First-principles data

tetragonal BaIn4Ga3 (space group P4/mmm, No. 123) / DFT (r2SCAN) / mean Bader charge (Ba) 1.23 e / mean Bader charge (In) -0.01 e / mean Bader charge (Ga) -0.40 e
monoclinic Ag2ScSn3Se6 (space group C2/m, No. 12) / DFT (r2SCAN) / mean Bader charge (Ag) 0.41 e / mean Bader charge (Sc) 1.78 e / mean Bader charge (Sn) 0.99 e / mean Bader charge (Se) -0.93 e
orthorhombic BiRhO3 (space group Pnma, No. 62) / DFT (r2SCAN) / mean Bader charge (Bi) 2.00 e / mean Bader charge (Rh) 1.31 e / mean Bader charge (O) -1.10 e
orthorhombic BiMnSe2Br (space group Pnma, No. 62) / r2SCAN+rVV10 / mean Bader charge (Bi) 1.16 e / mean Bader charge (Mn) 1.23 e / mean Bader charge (Se) -0.85 e / mean Bader charge (Br) -0.69 e
monoclinic La6Ge2AsTe3 (space group C2/m, No. 12) / r2SCAN+rVV10 / mean Bader charge (La) 1.58 e / mean Bader charge (Ge) -1.89 e / mean Bader charge (As) -1.75 e / mean Bader charge (Te) -1.32 e
PdAl6 (space group Cmcm) / DFT (r2SCAN) / mean Bader charge (Pd) -3.54 e / mean Bader charge (Al) 0.59 e
trigonal ordered Zr0.5Ti1.5CS (space group P3m1, No. 156) / DFT (r2SCAN) / mean Bader charge (Zr) 1.77 e / mean Bader charge (Ti) 1.66 e / mean Bader charge (C) -2.06 e / mean Bader charge (S) -1.32 e
InV6Se8 (space group P-1) / DFT (r2SCAN) / mean Bader charge (In) 0.69 e / mean Bader charge (V) 1.30 e / mean Bader charge (Se) -1.06 e
Tl2PuSnSe4 (space group P2/m) / r2SCAN+rVV10 / mean Bader charge (Tl) 0.55 e / mean Bader charge (Pu) 1.76 e / mean Bader charge (Sn) 1.01 e / mean Bader charge (Se) -0.97 e
orthorhombic Sr3Pd2Zn (space group Pnma, No. 62) / DFT (r2SCAN) / mean Bader charge (Sr) 1.25 e / mean Bader charge (Pd) -1.69 e / mean Bader charge (Zn) -0.39 e
triclinic barium hexatitanate (BaTi6O13) (space group P-1, No. 2) / DFT (r2SCAN) / mean Bader charge (Ba) 1.68 e / mean Bader charge (Ti) 2.34 e / mean Bader charge (O) -1.21 e
tetragonal TmFe4Ge2 (space group P4_2/mnm, No. 136) / DFT (r2SCAN) / mean Bader charge (Tm) 1.58 e / mean Bader charge (Fe) 0.06 e / mean Bader charge (Ge) -0.91 e
monoclinic ferrous bromide (FeBr2) (space group C2/m, No. 12) / r2SCAN+U+rVV10 / mean Bader charge (Fe) 1.24 e / mean Bader charge (Br) -0.62 e
monoclinic La3Cu4Ga2 (space group C2/m, No. 12) / DFT (r2SCAN) / mean Bader charge (La) 1.38 e / mean Bader charge (Cu) -0.73 e / mean Bader charge (Ga) -0.61 e
monoclinic Sr2ScPaO6 (space group P2_1/c, No. 14) / DFT (r2SCAN) / mean Bader charge (Sr) 1.61 e / mean Bader charge (Sc) 2.11 e / mean Bader charge (Pa) 2.87 e / mean Bader charge (O) -1.37 e
monoclinic AgS2 (space group C2/m, No. 12) / r2SCAN+rVV10 / mean Bader charge (Ag) 0.46 e / mean Bader charge (S) -0.23 e
trigonal CsSrInBr6 (space group P312, No. 149) / r2SCAN+rVV10 / mean Bader charge (Cs) 0.87 e / mean Bader charge (Sr) 1.59 e / mean Bader charge (In) 1.55 e / mean Bader charge (Br) -0.67 e
Pd3Pt4Cu2 (space group C2/m) / DFT (r2SCAN) / mean Bader charge (Pd) 0.04 e / mean Bader charge (Pt) -0.24 e / mean Bader charge (Cu) 0.41 e
orthorhombic Ti3NbZn2 (space group Cmmm, No. 65) / DFT (r2SCAN) / mean Bader charge (Ti) 1.00 e / mean Bader charge (Nb) -0.85 e / mean Bader charge (Zn) -1.08 e
triclinic C13H11NO4 (space group P-1, No. 2) / r2SCAN+rVV10 / mean Bader charge (C) 0.39 e / mean Bader charge (H) 0.09 e / mean Bader charge (O) -1.19 e / mean Bader charge (N) -1.27 e
monoclinic TlBr4 (space group C2/m, No. 12) / r2SCAN+rVV10 / mean Bader charge (Tl) 1.15 e / mean Bader charge (Br) -0.29 e
triclinic C30H48O (space group P1, No. 1) / r2SCAN+rVV10 / mean Bader charge (C) 0.04 e / mean Bader charge (H) 0.00 e / mean Bader charge (O) -1.20 e
tetragonal Y3NbPt12 (space group P4/mmm, No. 123) / DFT (r2SCAN) / mean Bader charge (Y) 1.80 e / mean Bader charge (Nb) 1.75 e / mean Bader charge (Pt) -0.60 e
FeRh4Ir4 (space group I4/mmm) / DFT (r2SCAN) / mean Bader charge (Fe) 0.81 e / mean Bader charge (Rh) 0.00 e / mean Bader charge (Ir) -0.20 e
tetragonal Ti2NiRu (space group P4/mmm, No. 123) / DFT (r2SCAN) / mean Bader charge (Ti) 1.38 e / mean Bader charge (Ni) -1.09 e / mean Bader charge (Ru) -1.67 e
orthorhombic PdAg2Au4 (space group Cmmm, No. 65) / DFT (r2SCAN) / mean Bader charge (Pd) 0.07 e / mean Bader charge (Ag) 0.12 e / mean Bader charge (Au) -0.07 e
Y3Pt4Ge13 (space group R3c) / DFT (r2SCAN) / mean Bader charge (Y) 1.75 e / mean Bader charge (Pt) -1.16 e / mean Bader charge (Ge) -0.05 e
monoclinic Ca2HfTaN4 (space group P2/m, No. 10) / DFT (r2SCAN) / mean Bader charge (Ca) 1.39 e / mean Bader charge (Hf) 2.30 e / mean Bader charge (Ta) 2.39 e / mean Bader charge (N) -1.86 e
cubic Ca2Ir2O7 (space group Fd-3m, No. 227) / DFT (r2SCAN) / mean Bader charge (Ca) 1.60 e / mean Bader charge (Ir) 2.10 e / mean Bader charge (O) -1.06 e
NaAsI4 (space group C2/c) / r2SCAN+rVV10 / mean Bader charge (Na) 0.86 e / mean Bader charge (As) 0.66 e / mean Bader charge (I) -0.38 e
cubic Cr21Fe2C6 (space group Fm-3m, No. 225) / DFT (r2SCAN) / mean Bader charge (Cr) 0.48 e / mean Bader charge (Fe) 0.00 e / mean Bader charge (C) -1.69 e
rhombohedral Gd3InO6 (space group R-3, No. 148) / DFT (r2SCAN) / mean Bader charge (Gd) 2.13 e / mean Bader charge (In) 1.93 e / mean Bader charge (O) -1.39 e